DFT results

compound; symmetry; theory; result
Sr16Ca7AlW7SbO48; P1; r2SCANh; "cell volume V 1082 Å³; number of formula units Z 1"
ferroelectric LiNbO3; R3c; PBE0; "cell volume V (hexagonal axes) 315.6 Å³; number of atoms in the cell 30"
La2TiN2Se2; I4/mmm; DFT-r2SCAN; cell volume V (Z = 2) 264.1 Å³
CaY3S4; Pmmm; DFT-r2SCAN; cell volume V (Z = 1) 171.7 Å³
monoclinic dilithium carbonate; -; PBE0; "cell volume V (Z = 4) 234.5 Å³; volume per atom 9.770 Å³"
Sn2GeSi; Pm; DFT (LDA); "cell volume V 436.0 Å³; number of atoms in the cell 16; volume per atom 27.25 Å³"
beta-diuranium trinitride; -; DFT (LDA); "cell volume V 64.44 Å³; number of formula units Z 1"
HfTiAu2; P4mm; DFT-r2SCAN; "cell volume V 72.27 Å³; number of formula units Z 1"
SnGeSe2; Pmc21; DFT (LDA); "cell volume V 187.5 Å³; number of formula units Z 2"
titania; Fd-3m; DFT (LDA); "cell volume V (Z = 8) 570.1 Å³; volume per atom 23.75 Å³"
HfRh5; Cmmm; DFT-PBEsol; "cell volume V 172.3 Å³; number of atoms in the cell 12; volume per atom 14.36 Å³"
Sn3SSe5; R3; r2SCAN+rVV10; cell volume V (hexagonal axes, Z = 3) 696.6 Å³